ordered LaPd2Ga1.5Al0.5 (P-4m2, no. 115) / r²SCAN / bare Drude plasma energy: 4.40 eV / lowest unscreened intraband plasma energy over electric-field directions: 3.05 eV / energy of the lowest plasmon mode: 12.55 eV / −ε′/ε″ (633 nm): 0.53 / solar absorptivity of the opaque material: 35 % / fraction of daylight transmitted by a 10-nm-thick film: 36 %
GaMnZr2 (P4/mmm, no. 123) / r²SCAN / bare Drude plasma energy: 2.87 eV / lowest unscreened intraband plasma energy over electric-field directions: 1.64 eV / energy of the lowest plasmon mode: 15.54 eV / −ε′/ε″ (633 nm): 0.17 / solar absorptivity of the opaque material: 41 % / fraction of daylight transmitted by a 10-nm-thick film: 24 %
Au5Ba2In3 (P-4m2, no. 115) / r²SCAN / bare Drude plasma energy: 4.23 eV / lowest unscreened intraband plasma energy over electric-field directions: 2.32 eV / energy of the lowest plasmon mode: 8.66 eV / −ε′/ε″ (633 nm): 0.64 / solar absorptivity of the opaque material: 38 % / fraction of daylight transmitted by a 10-nm-thick film: 31 %
Ga4Pt2Sr3 (C2/m, no. 12) / r²SCAN / bare Drude plasma energy: 3.53 eV / lowest unscreened intraband plasma energy over electric-field directions: 2.11 eV / energy of the lowest plasmon mode: 11.91 eV / −ε′/ε″ (633 nm): 0.17 / solar absorptivity of the opaque material: 44 % / fraction of daylight transmitted by a 10-nm-thick film: 32 %
AgBaCaSr2 (P4/mmm, no. 123) / r²SCAN / bare Drude plasma energy: 2.64 eV / energy of the lowest plasmon mode: 4.14 eV / optical transparency window width ΔE above the plasmon: 0.00 eV / −ε′/ε″ (633 nm): 0.71 / solar absorptivity of the opaque material: 40 % / fraction of daylight transmitted by a 10-nm-thick film: 51 %
Hf3Au2Ga4 (C2/m) / r²SCAN / bare Drude plasma energy: 3.70 eV / lowest unscreened intraband plasma energy over electric-field directions: 2.93 eV / energy of the lowest plasmon mode: 15.13 eV / solar absorptivity of the opaque material: 46 % / fraction of daylight transmitted by a 10-nm-thick film: 22 % / width of the photon-energy range with hyperbolic dispersion: 0.00 eV
V2MnFe (P4/mmm) / r²SCAN / bare Drude plasma energy: 4.91 eV / lowest unscreened intraband plasma energy over electric-field directions: 4.83 eV / energy of the lowest plasmon mode: 15.60 eV / solar absorptivity of the opaque material: 44 % / fraction of daylight transmitted by a 10-nm-thick film: 24 % / width of the photon-energy range with hyperbolic dispersion: 0.00 eV
SrYPt2As2 (P63/mmc) / r²SCAN / bare Drude plasma energy: 3.89 eV / lowest unscreened intraband plasma energy over electric-field directions: 1.41 eV / energy of the lowest plasmon mode: 14.18 eV / −ε′/ε″ (633 nm): 0.12 / solar absorptivity of the opaque material: 52 % / fraction of daylight transmitted by a 10-nm-thick film: 47 %
Ag4Ga4In (P42/nmc, no. 137) / r²SCAN / bare Drude plasma energy: 5.79 eV / lowest unscreened intraband plasma energy over electric-field directions: 4.81 eV / energy of the lowest plasmon mode: 11.08 eV / −ε′/ε″ (633 nm): 0.79 / solar absorptivity of the opaque material: 24 % / fraction of daylight transmitted by a 10-nm-thick film: 16 %
scandium monoselenide (ScSe) (P63/mmc, no. 194) / r²SCAN / bare Drude plasma energy: 3.59 eV / lowest unscreened intraband plasma energy over electric-field directions: 3.13 eV / energy of the lowest plasmon mode: 2.53 eV / optical transparency window width ΔE above the plasmon: 0.00 eV / −ε′/ε″ (633 nm): 0.58 / solar absorptivity of the opaque material: 53 %
Ge3Ni2Zr (I4/mmm, no. 139) / r²SCAN / bare Drude plasma energy: 3.72 eV / lowest unscreened intraband plasma energy over electric-field directions: 2.33 eV / energy of the lowest plasmon mode: 17.77 eV / solar absorptivity of the opaque material: 44 % / fraction of daylight transmitted by a 10-nm-thick film: 20 % / width of the photon-energy range with hyperbolic dispersion: 0.00 eV
IrZn8Ga2 (C2/m) / r²SCAN / bare Drude plasma energy: 4.79 eV / lowest unscreened intraband plasma energy over electric-field directions: 4.11 eV / energy of the lowest plasmon mode: 14.32 eV / solar absorptivity of the opaque material: 36 % / fraction of daylight transmitted by a 10-nm-thick film: 15 % / width of the photon-energy range with hyperbolic dispersion: 0.00 eV